* ScOs2 in P63/mmc: revPBE total spin moment per formula unit 0.00 μB
* LiCdSb in F-43m: HSE06+D3 total spin moment per formula unit 0.00 μB
* VZnInO4 in P2221: PBE+U (remark: another spin order may be lower) total spin moment per formula unit 1.00 μB
* In2CrY6N3 in C2/m: SOGGA (remark: another spin order may be lower) total spin moment per formula unit 4.30 μB
* ZnCa2N2 in I4/mmm: r2SCAN+rVV10 total spin moment per formula unit 0.00 μB
* NbRbB2O6 in P-1: r²SCAN total spin moment per formula unit 0.00 μB
* CoMnVTi in P4mm: GGA-PBE total spin moment per formula unit 0.86 μB
* TaNb2VO8 in P2/m: GGA-PBE (remark: doubtful) total spin moment per formula unit 0.03 μB
* La2Bi2Ti3O12 in I4/mmm: HSE total spin moment per formula unit 0.00 μB
* Heusler AlFe2Mn: GGA-PBE (remark: other calculations of this phase find no net moment) total spin moment per formula unit 2.01 μB
* LiMgHfPd in P4/nmm: r²SCAN total spin moment per formula unit 0.00 μB
* Cd3Te2Br2 in P42/nmc: r2SCAN+rVV10 total spin moment per formula unit 0.00 μB
* Al7BN8 in Cm: HSE total spin moment per formula unit 0.00 μB
* S2Cl3 in P-1: r2SCAN+D4 total spin moment per formula unit 0.00 μB
* Ni3Fe in Pmmn: LDA total spin moment per formula unit 4.41 μB
* MnSiP5 in P-1: r²SCAN total spin moment per formula unit 0.00 μB